DFT results

Formula & Space group & Theory & Result \\
\hline
Rb₂NaAsO₄ & P2₁/m & r²SCAN & volume of the unit cell 278.9 Å³; number of atoms in the cell 16 \\
RbBa2P5O15 & Pc & r2SCANh & volume of the unit cell 694.6 Å³; number of formula units Z 2 \\
Ir4In4AlB & C2/m & r²SCAN & volume of the unit cell (Z = 2) 336.2 Å³; volume per atom 16.81 Å³ \\
Li3NbS4 & P-43m & BLYP & volume of the unit cell (8 atoms) 245.5 Å³ \\
CaB₆ & Pm3̄m & revPBE0 & volume of the unit cell 71.69 Å³; number of atoms in the cell 7 \\
B2 MgSc & Pm-3m & GGA-PBEsol & volume of the unit cell (Z = 1) 45.27 Å³ \\
ZrTiV₃Ni & R3m & r2SCAN+rVV10 & volume of the unit cell (hexagonal axes, Z = 3) 267.5 Å³ \\
Sn₂CdO₂I₂ & C2/m & vdW-DF3-opt2 & volume of the unit cell (14 atoms) 347.6 Å³ \\
BaSrGa₄O₈ & P3̄1m & r²SCAN & volume of the unit cell 203.9 Å³; number of formula units Z 1 \\
WP₂ & P6₃/mmc & GGA-PBE & volume of the unit cell 100.7 Å³; number of formula units Z 2 \\
Pb₂CdSe₃ & P3̄m1 & RPBE & volume of the unit cell (Z = 1) 175.7 Å³ \\
MgAu2SiSe4 & I-42m & PET-OMAD-S (machine-learned potential) & volume of the unit cell (Z = 2) 388.8 Å³ \\